First-principles data

When Nb3Ni [Fm-3m, no. 225] is calculated with r2SCAN+rVV10, the atomic volume is 16.0 Å³ per atom.

We ran HSE06 on a substitutional N impurity at the O site in spinel O4Sc2Zn and found that its donor level (+/0) above Ev is 1.48 eV, its donor level (+/0) below Ec is 3.40 eV, its acceptor level (0/-) above Ev is 2.09 eV and its acceptor level (0/-) below Ec is 2.78 eV.

When an In/β-Ga2O3(-201) Schottky junction is calculated with r2SCAN, the energy per unit interface area is 0.74 J m-2.

We ran r2SCAN on AgGe2O2(AsO4) [C2/c] and found that its formation energy relative to the convex hull is 129 meV/atom, its cohesive energy per atom is 4.39 eV atom⁻¹ and its calculated density is 5.27 g cm⁻³.

When Mg2O6SrTe [R-3, no. 148] is calculated with r2SCAN, the total (electronic + ionic) dielectric constant is 11.3.

When K3Sc3Se8Zr [R-3m, no. 166] is calculated with r2SCAN+rVV10, the ab-plane effective electron mass is 0.73 m_0 and the electron effective mass along c is 1.6 m_0.

When HfMnPtRu [F-43m, no. 216] is calculated with r2SCAN, the Hf 5d PDOS at EF (states/eV/Hf atom) is 0.24, the Mn 3d PDOS at EF (states/eV/Mn atom) is 0.093, the Ru 4d PDOS at EF (states/eV/Ru atom) is 0.24 and the Pt 5d PDOS at EF (states/eV/Pt atom) is 0.14.

We ran r2SCAN on the (320) GaGeN3Zn surface [Pna2_1, no. 33] and found that its surface energy σ is 1.78 J m-2.

When the (331) Fe2Pd surface [Fd-3m, no. 227] is calculated with r2SCAN, the surface energy σ is 2.11 J m-2.

When a substitutional Co impurity at the In site in GaInO4Zn [R3m, no. 160] is calculated with r2SCAN with HSE06 band edges, the donor level (+/0) above Ev is 1.16 eV, the donor level (+/0) below Ec is 1.85 eV, the acceptor level (0/-) above Ev is 2.60 eV and the acceptor level (0/-) below Ec is 0.41 eV.

We ran r2SCAN+rVV10 on Ba2CeSe6U [P2_1/c, no. 14] and found that its ΔHf is -2.01 eV atom⁻¹.

When As5Ba8 [C2/m, no. 12] is calculated with r2SCAN+rVV10, the formation energy relative to the convex hull is 123 meV/atom, the cohesive energy per atom is 3.74 eV atom⁻¹ and the calculated density is 4.05 g cm⁻³.

We ran r2SCAN on Ag2LaMg [Amm2, no. 38] and found that its mean Bader charge on lanthanum atoms is 1.39 e, its mean Bader charge on magnesium atoms is 1.29 e and its mean Bader charge on silver atoms is -1.34 e.

When Ba7Ga10 [R-3m] is calculated with r2SCAN, the (ρλ)_max (worst transport axis) is 99.3 ×10⁻¹⁶ Ω m² and the transport spin polarization Pt is 20 %.

When amorphous Si35Zr15Te50 oxide is calculated with r2SCAN+rVV10 (remark: a learned potential made the glass), the mass density (ρ) is 4.40 g cm⁻³.

We ran PET-MAD-S 1.6 (machine-learned potential) on θ-NTa (biaxially strained by +0.75% in the (10-10) plane) and found that its lowest zone-centre optic mode frequency (negative when imaginary) is 474.4 cm-1.

We ran r2SCAN+rVV10 on Cu3P2Ti [C2/m, no. 12] and found that its atomic volume is 13.3 Å³ per atom.

We ran r2SCAN+rVV10 on Bi2Ir [C2/m, no. 12] and found that its atomic volume is 25.7 Å³ per atom.

When RbPuGeS4 [P-1] is calculated with r2SCAN+rVV10, the germanium 4s band centre (filled states only, valence band top at zero) is -10.66 eV, the germanium 4p occupation number per atom is 2.2, the sulfur 3p occupation number per atom is 4.6 and the sulfur 3p band centre (filled states only, valence band top at zero) is -2.83 eV.

We ran r2SCAN+rVV10 with HSE06 band edges on a substitutional Ni impurity at the Si site in S3SeSi2 [Cm, no. 8] and found that its donor level (+/0) above Ev is 0.15 eV, its donor level (+/0) below Ec is 3.34 eV, its acceptor level (0/-) above Ev is 1.49 eV, its acceptor level (0/-) below Ec is 2.00 eV, its double acceptor level (-/2-) above Ev is 2.69 eV and its double acceptor level (-/2-) below Ec is 0.80 eV.

We ran r2SCAN+rVV10 on S4SnY2 [Fd-3m, no. 227] and found that its band-gap shift per unit pressure is -99.8 meV/GPa, its calculated band-gap deformation potential dE_g/d ln V is 5.85 eV, its calculated hydrostatic deformation potential of the lowest direct gap (dE/d ln V) is 4.10 eV and its bulk modulus is 58.6 GPa.

We ran r2SCAN on F6O4SnZr3 [Fm-3m, no. 225] and found that its mean Bader charge on zirconium atoms is 2.78 e, its mean Bader charge on tin atoms is 1.62 e, its mean Bader charge on oxygen atoms is -1.31 e and its mean Bader charge on fluorine atoms is -0.78 e.

When GeV3 [P4/mmm, no. 123] is calculated with r2SCAN, the principal component of the electric field gradient at the germanium site is 2.51 ×10²¹ V/m², the ηQ(Ge) is 0.00, the abs(CQ) for Ge is 11.9 MHz and the Ge NQR frequency ν_NQR (highest line) is 1.98 MHz.

When CdCON2H4Cl2 [P-1, no. 2] is calculated with r2SCAN+rVV10, the formation energy relative to the convex hull is 11 meV/atom, the cohesive energy per atom is 3.86 eV atom⁻¹ and the calculated density is 2.88 g cm⁻³.

When Co3Ni8 [C2/m, no. 12] is calculated with r2SCAN, the calculated VBM–CBM gap is 0.00 eV.

When electrons in Y3TaO7 [C2221] is calculated with r2SCAN+SOC, the thermoelectric power at 300 K and a carrier density of 1e+18 cm⁻³ is -585 μV K⁻¹, the thermoelectric power at 300 K and a carrier density of 1e+19 cm⁻³ is -389 μV K⁻¹, the thermoelectric power at 300 K and a carrier density of 1e+20 cm⁻³ is -209 μV K⁻¹ and the thermoelectric power at 300 K and a carrier density of 1e+21 cm⁻³ is -73 μV K⁻¹.

We ran an optimally tuned hybrid (PBE-based) on Bi2OSe2 [P4/nmm, no. 129] and found that its tuned SR EXX fraction is 22.9 % and its spread Ω of the Wannier function used in the optimal tuning is 3.72 Å².

When the (101) Ag2AlGaS4 surface [I-4, no. 82] (top layer Ag, then S, Ag, S and Ga, from the bulk band edges) is calculated with HSE06, the surface electron affinity is 3.63 eV.

We ran HISS on Ga2InN4Sc [C2/m, no. 12] (using the ScInAl2N4 cell parameters) and found that its calculated smallest valence-to-conduction band gap at the same k-point is 3.986 eV.

We ran PET-OMAD-S (machine-learned potential) on RbLiGa2S4 [I-4] and found that its Voigt–Reuss–Hill shear modulus is 11.96 GPa, its Young's modulus (Voigt–Reuss–Hill average) is 31.92 GPa, its elastic stiffness c11 is 63.77 GPa, its elastic stiffness c12 is 26.57 GPa, its elastic stiffness c13 is 25.63 GPa and its elastic stiffness c33 is 30.35 GPa.

We ran r2SCAN on Mo2O5Zr [P-1, no. 2] and found that its ΔHf is -2.55 eV atom⁻¹.

We ran r2SCAN on Mg2N8Si5 [Cc, no. 9] and found that its Mg a-axis RMS displacement at 298 K is 0.095 Å, its root mean square displacement (RMSD) of Mg along the crystallographic b axis at 298 K is 0.074 Å, its Mg c-axis RMS displacement at 298 K is 0.083 Å, its Si a-axis RMS displacement at 298 K is 0.054 Å, its root mean square displacement (RMSD) of Si along the crystallographic b axis at 298 K is 0.054 Å and its Si c-axis RMS displacement at 298 K is 0.052 Å.